First-principles data

Cd2Si2Sb3P [C2] by HSE06 hybrid DFT -> M_tot per f.u. 0.00 μB
Sr3Ru4O12 [I4/mmm] by r2SCAN meta-GGA -> total spin moment 10.00 μB per formula unit
V3Cr2Ru3 [Immm] by r2SCAN meta-GGA -> total magnetic moment per formula unit 0.00 μB
Fe2Co2Ni5Au3 [Cm] by DFT (PBEsol) (remark: another spin order may be lower) -> magnetic moment per formula unit 12.06 μB
Na3NiO4 [Pmn21] by r2SCAN meta-GGA -> magnetic moment per formula unit 5.00 μB
Co3PdNi4 [Pmm2] by DFT (PBEsol) (remark: another spin order may be lower) -> total spin moment per formula unit 7.91 μB
Mg5HfNb5BO21 [Cc] by r²SCANh -> total magnetic moment per formula unit 0.00 μB
SrSiF6 [F-43m] by DFT (PBE) -> net magnetic moment 0.00 μB/formula unit
KCr5Te4Se4 [C2/m] by r2SCAN meta-GGA -> magnetic moment 15.00 μB/formula unit
CdSn27O42 [R3] by rev-vdW-DF2 -> magnetic moment 0.00 μB per formula unit
copper(II) selenide [F-43m] by DFT (PBE) -> M_tot per f.u. 0.00 μB
Gd3RhZn2 [P4/mmm] by r2SCAN meta-GGA (remark: another spin order may be lower) -> magnetic moment 22.10 μB per formula unit